* Hg₂VF₈ (C2/m): r²SCAN+U shifted to the HSE06 gap index of refraction along b at a wavelength of 589 nm 1.68, index of refraction at 589 nm along a principal axis tilted 51° from a 1.76, index of refraction at 589 nm for light polarized 31° from the c-axis 1.81
* Tl in contact with InAlP₂(110): r²SCAN with HSE06 band edges (remark: this method failed a lab check: a barrier's change between two contacts on one III–V crystal; this method failed a lab check: a barrier's change between two nitrides or other such compounds on Si or Ge) Schottky barrier to the conduction band 1.25 eV, Schottky barrier to the valence band 0.98 eV